According to r2SCAN+rVV10, C10H14O4Pt in P-1, #2 (biaxial ε∥ = -1%, (001) plane) has a strain-induced change in total energy of 0.142 meV/atom and a mean in-plane normal stress in the tension-positive convention of -0.308 GPa.

At the Hartree-Fock level, Ga2S2Se in Cc, #9 (biaxial ε∥ = -1%, (001) plane) shows a strain-induced change in total energy of 1.033 meV/atom and a mean in-plane normal stress in the tension-positive convention of -0.654 GPa.

According to WC, CaO2 in C2/c, #15 (+3% uniaxial deformation along [010]) has a strain-induced change in total energy of 4.242 meV/atom and a uniaxial tensile stress (negative in compression) of 3.755 GPa.

At the PET-OMAD-S (machine-learned potential) level, double perovskite Sr2AlTaO6 (biaxial ε∥ = +1.5%, (110) plane) shows a strain-induced change in total energy of 5.730 meV/atom and a mean in-plane normal stress in the tension-positive convention of 5.091 GPa.

According to MACE-MPA-0 (machine-learned potential), PtNiSi in P3m1, #156 (+2.4% uniaxial deformation along [1-100]) has a strain-induced change in total energy of 3.134 meV/atom and a uniaxial tensile stress (negative in compression) of 2.970 GPa.

According to optB88-vdW, monoclinic InSe in C2/m, #12 (shear strain of +3.38% between the [010] and [100] directions) has a strain-induced change in total energy of 2.055 meV/atom and a shear stress σs of 0.696 GPa.

At the DFT-r2SCAN level, K2Cd2STeSe in Cm, #8 (biaxial ε∥ = +0.75%, (001) plane) shows a strain-induced change in total energy of 0.240 meV/atom and a mean in-plane normal stress in the tension-positive convention of 0.248 GPa.

At the DFT-r2SCAN level, ZnSnP2 in P-4m2, #115 (biaxial ε∥ = +2%, (001) plane) shows a strain-induced change in total energy of 6.285 meV/atom and a mean in-plane normal stress in the tension-positive convention of 2.231 GPa.

At the GFN1-xTB (tight binding) level, ordered In0.8Ga0.2N in I4/m, #87 (+1.6% uniaxial deformation along [100]) shows a strain-induced change in total energy of 2.196 meV/atom and a uniaxial tensile stress (negative in compression) of 3.106 GPa.

According to SevenNet-l3i5 (machine-learned potential), CeIrAl4Ga2 in P4/mmm, #123 (shear strain of +6.75% between the [110] and [001] directions) has a strain-induced change in total energy of 7.348 meV/atom and a shear stress σs of 1.862 GPa.

According to DFT (LDA), ordered Mg0.2Zn0.8Se in I-4m2, #119 (biaxial ε∥ = -1.5%, (001) plane) has a strain-induced change in total energy of 2.067 meV/atom and a mean in-plane normal stress in the tension-positive convention of -1.003 GPa.

According to DFT-r2SCAN, ordered Sn0.1Ge0.3Si0.6 in Imm2, #44 (biaxial ε∥ = -3%, (100) plane) has a strain-induced change in total energy of 23.63 meV/atom and a mean in-plane normal stress in the tension-positive convention of -5.540 GPa.

According to SevenNet-l3i5 (machine-learned potential), Y2CN2O2 in P-3m1 (+4.5% shear strain between [11-20] and [1-100]) has a strain-induced change in total energy of 4.051 meV/atom and a shear stress σs of 2.012 GPa.

At the DFT-r2SCAN level, GaAl2P2As in I-4m2, #119 (biaxial ε∥ = +4.5%, (001) plane) shows a strain-induced change in total energy of 33.18 meV/atom and a mean in-plane normal stress in the tension-positive convention of 5.349 GPa.

At the PET-MAD-S 1.6 (machine-learned potential) level, Hf5TaAg2 in P-4m2 (-2.4% uniaxial strain along [001]) shows a strain-induced change in total energy of 7.499 meV/atom and a uniaxial tensile stress (negative in compression) of -5.119 GPa.

At the DFT-HSE06 level, Cu3Au-type Mn3Ge (uniaxially strained by +2.4% along [001], zero transverse strain) (remark: doubtful) shows a strain-induced change in total energy of 3.565 meV/atom and a uniaxial tensile stress (negative in compression) of 2.426 GPa.

According to DFT-r2SCAN, Mn4Co8ZnIn3 in Pm-3m, #221 (biaxial ε∥ = -1%, (110) plane) (remark: doubtful) has a strain-induced change in total energy of 2.038 meV/atom and a mean in-plane normal stress in the tension-positive convention of -2.858 GPa.

According to MACE-MPA-0 (machine-learned potential), Ba6Sr5CaMg4 in C2/m, #12 (biaxial ε∥ = +1%, (010) plane) has a strain-induced change in total energy of 0.638 meV/atom and a mean in-plane normal stress in the tension-positive convention of 0.212 GPa.

At the DFT-r2SCAN level, AgAuAl2O4 in P-6m2 (+1% uniaxial strain along [0001]) shows a strain-induced change in total energy of 1.541 meV/atom and a uniaxial tensile stress (negative in compression) of 4.649 GPa.

According to DFT-PBEsol, AlNbO4 in Cmmm, #65 (biaxially strained by +2% in the (100) plane, cell otherwise fixed) has a strain-induced change in total energy of 14.36 meV/atom and a mean in-plane normal stress in the tension-positive convention of 10.77 GPa.

According to DFT-HSE06, Ba3Cu6SiGe2 in C2/m, #12 (biaxial ε∥ = +1.5%, (001) plane) (remark: doubtful) has a strain-induced change in total energy of 5.002 meV/atom.

According to rigid-ion Morse (force field), Zr3GeO8 in I-42m, #121 (shear strain of +1.5% between the [001] and [110] directions) has a strain-induced change in total energy of -0.904 meV/atom and a shear stress σs of -1.403 GPa.

At the MACE-MPA-0 (machine-learned potential) level, LaAg5Se4 in C2/m (+1.6% biaxial strain in the (100) plane) shows a strain-induced change in total energy of 1.937 meV/atom and a mean in-plane normal stress in the tension-positive convention of 0.768 GPa.

At the DFT-PBEsol level, CdAlAsSe in R3m, #160 (biaxial ε∥ = -1%, (0001) plane) shows a strain-induced change in total energy of 1.855 meV/atom and a mean in-plane normal stress in the tension-positive convention of -1.171 GPa.